First-principles data

Formula  Space group  System  Theory  Third- to second-order force ratio F_3/F_2 in percent at classical thermal displacements
BaCaC2O6  P21/m  temp. 300 K  r2SCAN  14